| Formula | Symmetry | Method | Computed excess of the least direct gap over the band gap by DD-RSH-CAM [eV] |
|---|---|---|---|
| BaTa6O16 | Amm2, no. 38 | DD-RSH-CAM with spin-orbit coupling | 0.71 |